In1 Sr1 Zn1 [C2/m, No. 12] by r2SCAN => ħω_p 3.67 eV, √⟨v_F²⟩ 5.16 ×10⁵ m/s, electrical resistivity times electron MFP 21.0 ×10⁻¹⁶ Ω m², minimum plasma energy ħω_p 3.04 eV, ωp,max 4.20 eV, ρλ along the most favorable axis 16.9 ×10⁻¹⁶ Ω m²
In4 Rh2 Zr5 [Pbam, No. 55] by r2SCAN => ħω_p 2.53 eV, √⟨v_F²⟩ 4.47 ×10⁵ m/s, electrical resistivity times electron MFP 35.7 ×10⁻¹⁶ Ω m², minimum plasma energy ħω_p 1.03 eV, ωp,max 3.99 eV, ρλ along the most favorable axis 15.0 ×10⁻¹⁶ Ω m²
Cu1 Mn1 S4 [P21/c, No. 14] by r2SCAN => ħω_p 3.03 eV, √⟨v_F²⟩ 4.52 ×10⁵ m/s, electrical resistivity times electron MFP 24.6 ×10⁻¹⁶ Ω m², minimum plasma energy ħω_p 2.93 eV, ωp,max 3.09 eV, ρλ along the most favorable axis 23.6 ×10⁻¹⁶ Ω m²
CaAuZn2Ga [Imm2] by r2SCAN => ħω_p 6.38 eV, √⟨v_F²⟩ 8.35 ×10⁵ m/s, electrical resistivity times electron MFP 10.6 ×10⁻¹⁶ Ω m², minimum plasma energy ħω_p 5.87 eV, ωp,max 6.68 eV, ρλ along the most favorable axis 9.38 ×10⁻¹⁶ Ω m²
Hg1 Sb2 [I41/amd, No. 141] by r2SCAN+rVV10 => ħω_p 6.10 eV, √⟨v_F²⟩ 9.89 ×10⁵ m/s, electrical resistivity times electron MFP 13.8 ×10⁻¹⁶ Ω m², minimum plasma energy ħω_p 4.46 eV, ωp,max 6.77 eV, ρλ along the most favorable axis 11.5 ×10⁻¹⁶ Ω m²
Ca1 Cu2 Ga3 [P6/mmm, No. 191] by r2SCAN => ħω_p 6.12 eV, √⟨v_F²⟩ 9.97 ×10⁵ m/s, electrical resistivity times electron MFP 13.5 ×10⁻¹⁶ Ω m², minimum plasma energy ħω_p 6.02 eV, ωp,max 6.17 eV, ρλ along the most favorable axis 13.5 ×10⁻¹⁶ Ω m²
SrCaPdZn [R3m] by r2SCAN+rVV10 => ħω_p 4.19 eV, √⟨v_F²⟩ 6.17 ×10⁵ m/s, electrical resistivity times electron MFP 18.7 ×10⁻¹⁶ Ω m², minimum plasma energy ħω_p 4.04 eV, ωp,max 4.26 eV, ρλ along the most favorable axis 18.2 ×10⁻¹⁶ Ω m²
Ag1 Au6 Sn2 [C2/m, No. 12] by r2SCAN => ħω_p 5.80 eV, √⟨v_F²⟩ 9.07 ×10⁵ m/s, electrical resistivity times electron MFP 14.1 ×10⁻¹⁶ Ω m², minimum plasma energy ħω_p 4.91 eV, ωp,max 6.70 eV, ρλ along the most favorable axis 10.6 ×10⁻¹⁶ Ω m²
Np1 S8 Tl3 U3 [R-3m, No. 166] by r2SCAN+rVV10 => ħω_p 1.39 eV, √⟨v_F²⟩ 3.05 ×10⁵ m/s, electrical resistivity times electron MFP 78.4 ×10⁻¹⁶ Ω m², minimum plasma energy ħω_p 0.22 eV, ωp,max 1.69 eV, ρλ along the most favorable axis 52.8 ×10⁻¹⁶ Ω m²
In1 La2 Pt9 [Cmmm, No. 65] by r2SCAN => ħω_p 3.42 eV, √⟨v_F²⟩ 4.06 ×10⁵ m/s, electrical resistivity times electron MFP 18.4 ×10⁻¹⁶ Ω m², minimum plasma energy ħω_p 3.03 eV, ωp,max 3.59 eV, ρλ along the most favorable axis 16.3 ×10⁻¹⁶ Ω m²
CaY2AlN [P4/mmm] by r2SCAN => ħω_p 0.81 eV, √⟨v_F²⟩ 2.55 ×10⁵ m/s, electrical resistivity times electron MFP 224 ×10⁻¹⁶ Ω m², minimum plasma energy ħω_p 0.67 eV, ωp,max 1.03 eV, ρλ along the most favorable axis 152 ×10⁻¹⁶ Ω m²
Au2 Ba2 Zn3 [C2/m, No. 12] by r2SCAN => ħω_p 3.65 eV, √⟨v_F²⟩ 4.44 ×10⁵ m/s, electrical resistivity times electron MFP 18.7 ×10⁻¹⁶ Ω m², minimum plasma energy ħω_p 2.93 eV, ωp,max 4.42 eV, ρλ along the most favorable axis 13.6 ×10⁻¹⁶ Ω m²
Ca3Pd4Al4 [Immm] by r2SCAN => ħω_p 4.13 eV, √⟨v_F²⟩ 5.51 ×10⁵ m/s, electrical resistivity times electron MFP 17.6 ×10⁻¹⁶ Ω m², minimum plasma energy ħω_p 3.63 eV, ωp,max 4.67 eV, ρλ along the most favorable axis 13.7 ×10⁻¹⁶ Ω m²
Au1 Ba2 In3 [Cm, No. 8] by r2SCAN => ħω_p 2.80 eV, √⟨v_F²⟩ 3.77 ×10⁵ m/s, electrical resistivity times electron MFP 28.2 ×10⁻¹⁶ Ω m², minimum plasma energy ħω_p 2.25 eV, ωp,max 3.38 eV, ρλ along the most favorable axis 20.3 ×10⁻¹⁶ Ω m²
Ag8 Al2 Zn1 [C2/m, No. 12] by r2SCAN => ħω_p 6.96 eV, √⟨v_F²⟩ 11.1 ×10⁵ m/s, electrical resistivity times electron MFP 11.9 ×10⁻¹⁶ Ω m², minimum plasma energy ħω_p 6.46 eV, ωp,max 7.21 eV, ρλ along the most favorable axis 11.1 ×10⁻¹⁶ Ω m²
Cl2 Po2 Th1 [C2/m, No. 12] by r2SCAN+rVV10 => ħω_p 3.62 eV, √⟨v_F²⟩ 8.92 ×10⁵ m/s, electrical resistivity times electron MFP 38.0 ×10⁻¹⁶ Ω m², minimum plasma energy ħω_p 0.13 eV, ωp,max 5.55 eV, ρλ along the most favorable axis 19.5 ×10⁻¹⁶ Ω m²